Simulation summary

orthorhombic CuEuSmS3 [#62]
functional: r2SCAN meta-GGA
net magnetic moment excluding Sm 4f moments: 0.00 μB per formula unit